Computed values

When cubic ordered CuI<sub>0.25</sub>Cl<sub>0.75</sub> [P-43m, no. 215] is calculated with optB88-vdW, the cell volume V is 173.1 Å³, the number of atoms in the cell is 8 and the volume per atom is 21.64 Å³.
We ran r2SCAN meta-GGA on tetragonal MoFeCo<sub>4</sub>Ga<sub>2</sub> [P4/mmm, no. 123] and found that its unit cell volume (Z = 1) is 96.24 Å³.